r²SCAN shifted to the HSE06 gap run on Si (space group C2/m) finished: principal refractive index at 589 nm (axis nearly normal to the ab plane) = 3.62, real part of the refractive index for E ∥ b at 589 nm = 3.78, refractive index at 589 nm in a direction 5° from the a axis = 4.18; vs experiment: Si (Fd-3m): refractive index = 3.5 (typical value)
r²SCAN run on CsSrBi (space group P4/nmm) finished: atomic volume = 50.6 A^3/atom
r²SCAN run on Ca2TaSnO6 (space group R3) finished: electronic density of states near the Fermi level (within about 0.2 eV) = 0.275 states/eV per atom
HSE06 run on Zr3TiO8 (space group I-42m), (112) surface, ending in O over O and 2 O, from the bulk band edges finished: surface EA = 2.81 eV